Calculated properties

| formula | space group | system | theory | remark | result | observed |
|---|---|---|---|---|---|---|
| tetragonal Sr2Ni3IrAs4 | P-4m2, tetragonal | - | r²SCAN | - | energy above hull 54 meV/atom; cohesive energy 4.30 eV/atom; states at Fermi level 0.57 per eV per atom; unenhanced Sommerfeld coefficient 13.5 mJ/(mol K²); density 7.98 g/cm³; formation energy with spin-orbit coupling -0.678 eV/atom | - |
| tetragonal Sc5Pd2Pt | I4/mcm, tetragonal | - | r²SCAN | - | energy above hull 65 meV/atom; cohesive energy 5.06 eV/atom; states at Fermi level 1.03 per eV per atom; unenhanced Sommerfeld coefficient 19.36 mJ/(mol K²); density 6.57 g/cm³; formation energy with spin-orbit coupling -0.803 eV/atom | - |
| YRh4CuGa2 | P4/mmm | - | r²SCAN | - | energy above hull 51 meV/atom; cohesive energy 5.06 eV/atom; states at Fermi level 0.40 per eV per atom; unenhanced Sommerfeld coefficient 7.52 mJ/(mol K²); density 9.93 g/cm³ | - |
| tetragonal Ni5BiTe2 | I4/mmm, tetragonal | - | PBEsol+DMFT | - | electronic heat capacity coefficient γ 16.016 mJ/(mol K²) | - |
| crystalline CoZn13 | - | - | r²SCAN | - | volume change on forming from the elements -2.44 %; heat of formation -65.9 kJ/mol; energy above competing phases -22 kJ/mol; Young's modulus 124 GPa; bulk modulus 103 GPa; shear modulus 47 GPa | - |
| orthorhombic Na4P3 | Cmcm, orthorhombic | - | r²SCAN | - | isochoric heat capacity (50 K) 45.5 J/(mol K); isochoric heat capacity (100 K) 106.4 J/(mol K); isochoric heat capacity (200 K) 149.1 J/(mol K); isochoric heat capacity (298 K) 161.7 J/(mol K); isochoric heat capacity (600 K) 171.5 J/(mol K); isochoric heat capacity (1000 K) 173.6 J/(mol K) | - |
| orthorhombic NiPdSe2 | Pnnm, orthorhombic | - | PBEsol+DMFT | - | electronic heat capacity coefficient γ 5.912 mJ/(mol K²) | - |
| AcAgOS | P4/nmm | element: Ag | r2SCAN, harmonic | - | ratio of the lowest phonon gap's upper edge to its lower (1 if there is no gap) by r2SCAN 1.12; zero-point energy by r2SCAN 34.0 meV per atom; vibrational entropy at 298 K by r2SCAN 143.2 J/(mol K); mean frequency of Ag's vibrations by r2SCAN 70 cm⁻¹; mean force constant of Ag by r2SCAN 39 N/m; root-mean-square displacement of Ag along one axis at 0 K by r2SCAN 0.0517 Å | - |
| Cs4RbCa3Br12 | Im-3m | - | r2SCAN+rVV10 | - | energy above hull 97 meV/atom; cohesive energy 3.43 eV/atom; states at Fermi level 0.77 per eV per atom; unenhanced Sommerfeld coefficient 36.4 mJ/(mol K²); density 3.59 g/cm³ | - |
| cubic Sc6Au2ON | Fm-3m, cubic | - | r²SCAN | - | energy above hull 32 meV/atom; cohesive energy 5.39 eV/atom; states at Fermi level 0.91 per eV per atom; unenhanced Sommerfeld coefficient 21.5 mJ/(mol K²); density 6.91 g/cm³; formation energy with spin-orbit coupling -1.553 eV/atom | - |
| FeNiIr2 | I4/mmm | - | r²SCAN | - | energy above hull 32 meV/atom; cohesive energy 5.98 eV/atom; states at Fermi level 0.57 per eV per atom; unenhanced Sommerfeld coefficient 5.36 mJ/(mol K²); density 16.11 g/cm³; formation energy with spin-orbit coupling -0.093 eV/atom | - |
| tetragonal Sr2MgNi3As4 | P-4m2, tetragonal | - | r²SCAN | - | energy above hull 80 meV/atom; cohesive energy 3.83 eV/atom; states at Fermi level 0.40 per eV per atom; unenhanced Sommerfeld coefficient 9.3 mJ/(mol K²); density 6.09 g/cm³ | - |
| trigonal CoPd2In2 | P3m1, trigonal | - | PBEsol+DMFT | - | electronic heat capacity coefficient γ 25.100 mJ/(mol K²) | - |
| La11Pd4Ga9 | Cmmm | - | r²SCAN | - | energy above hull 45 meV/atom; cohesive energy 4.28 eV/atom; states at Fermi level 0.55 per eV per atom; unenhanced Sommerfeld coefficient 31.2 mJ/(mol K²); density 7.09 g/cm³ | - |
| tetragonal La2Ni4ZnGe3 | P-4m2, tetragonal | - | r²SCAN | - | energy above hull 0.0 meV/atom; cohesive energy 4.59 eV/atom; states at Fermi level 0.60 per eV per atom; unenhanced Sommerfeld coefficient 14.0 mJ/(mol K²); density 7.76 g/cm³ | - |
| orthorhombic V2Ga | Fmmm, orthorhombic | - | PBEsol+DMFT | - | electronic heat capacity coefficient γ 8.562 mJ/(mol K²) | - |
| RuGa2 | Fddd | - | r²SCAN | - | vibrational entropy (50 K) 5.7 J/(mol K); vibrational entropy (100 K) 26.4 J/(mol K); vibrational entropy (200 K) 64.8 J/(mol K); vibrational entropy (298 K) 91.8 J/(mol K); vibrational entropy (600 K) 142.2 J/(mol K); vibrational entropy (1000 K) 180.0 J/(mol K) | - |
| rhombohedral ReVS4 | R3m, rhombohedral | - | PBEsol+DMFT | - | electronic heat capacity coefficient γ 18.816 mJ/(mol K²) | - |
| monoclinic Sr3Zn2Ge4 | C2/m, monoclinic | - | r²SCAN | - | energy above hull 0.0 meV/atom; cohesive energy 3.27 eV/atom; states at Fermi level 0.19 per eV per atom; unenhanced Sommerfeld coefficient 3.96 mJ/(mol K²); density 5.14 g/cm³ | - |
| tetragonal CaZn2Al2 | I4/mmm, tetragonal | - | r²SCAN | - | vibrational entropy (50 K) 11.0 J/(mol K); vibrational entropy (100 K) 46.0 J/(mol K); vibrational entropy (200 K) 109.5 J/(mol K); vibrational entropy (298 K) 154.5 J/(mol K); vibrational entropy (600 K) 238.5 J/(mol K); vibrational entropy (1000 K) 301.5 J/(mol K) | - |
| cubic Rh3Co | Pm-3m, cubic | -0.75% axial strain in the [110] direction | PBEsol+DMFT | - | electronic heat capacity coefficient γ 25.204 mJ/(mol K²) | - |
| monoclinic Ni6Al3Si | P2_1/m, monoclinic | - | r²SCAN | - | energy above hull 52 meV/atom; cohesive energy 4.87 eV/atom; states at Fermi level 0.51 per eV per atom; unenhanced Sommerfeld coefficient 12.0 mJ/(mol K²); density 6.81 g/cm³ | - |
| monoclinic V3O7 | C2/c, monoclinic | - | r2SCAN+U | - | isochoric heat capacity (50 K) 21 J/(mol K); isochoric heat capacity (100 K) 68 J/(mol K); isochoric heat capacity (200 K) 139 J/(mol K); isochoric heat capacity (298 K) 177 J/(mol K); isochoric heat capacity (600 K) 224 J/(mol K); isochoric heat capacity (1000 K) 239 J/(mol K) | - |
| trigonal Pd2ZnIn2 | P-3m1, trigonal | - | r²SCAN | - | energy above hull 15 meV/atom; cohesive energy 3.42 eV/atom; states at Fermi level 0.29 per eV per atom; unenhanced Sommerfeld coefficient 3.40 mJ/(mol K²); density 9.16 g/cm³ | - |
| monoclinic Mg2Al5 | C2/c, monoclinic | - | r²SCAN | - | energy above hull 59 meV/atom; cohesive energy 3.01 eV/atom; states at Fermi level 0.36 per eV per atom; unenhanced Sommerfeld coefficient 5.95 mJ/(mol K²); density 2.48 g/cm³ | - |
| TiWCN | Amm2 | - | PBEsol+DMFT | - | electronic heat capacity coefficient γ 6.504 mJ/(mol K²) | - |
| monoclinic LaRhBi2 | C2/c, monoclinic | - | r2SCAN+rVV10 | - | energy above hull 50 meV/atom; cohesive energy 4.49 eV/atom; states at Fermi level 0.59 per eV per atom; unenhanced Sommerfeld coefficient 5.52 mJ/(mol K²); density 10.29 g/cm³; formation energy with spin-orbit coupling -0.670 eV/atom | - |
| orthorhombic La3Pd2Pt2Ge4 | Immm, orthorhombic | - | r²SCAN | - | energy above hull 57 meV/atom; cohesive energy 5.27 eV/atom; states at Fermi level 0.61 per eV per atom; unenhanced Sommerfeld coefficient 15.7 mJ/(mol K²); density 9.24 g/cm³; formation energy with spin-orbit coupling -0.999 eV/atom | - |
| amorphous 63.6ZnO–13.6In2O3–22.7SiO2 (mol%) | - | - | r2SCAN+rVV10 | a learned potential made the glass | vibrational entropy at 300 K 2.55 k_B per atom; zero-point energy 69.7 meV/atom | - |
| tetragonal Pt5Ni2 | I4/mmm, tetragonal | +0.5% axial strain in the [110] direction | PBEsol+DMFT | - | electronic heat capacity coefficient γ 40.726 mJ/(mol K²) | - |
| rhombohedral BeHf6I12 | R-3, rhombohedral | element: Be | a learned potential, harmonic, on a structure that the potential relaxed and DFT didn't | - | ratio of the lowest phonon gap's upper edge to its lower (1 if there is no gap) by a learned potential 1.08; zero-point energy by a learned potential 24.3 meV per atom; vibrational entropy at 298 K by a learned potential 830 J/(mol K); mean frequency of Be's vibrations by a learned potential 651 cm⁻¹; root-mean-square displacement of Be along one axis at 298 K by a learned potential 0.100 Å | - |
| hexagonal Mn3Sn | P63/mmc | - | r²SCAN | - | energy above hull 17 meV/atom; cohesive energy 3.28 eV/atom; states at Fermi level 0.73 per eV per atom; unenhanced Sommerfeld coefficient 6.84 mJ/(mol K²); density 7.13 g/cm³; formation energy with spin-orbit coupling -0.038 eV/atom | Sommerfeld coefficient = 32.48 mJ/(mol K²) (single crystal, fit over 2-15 K, low-temperature specific heat) |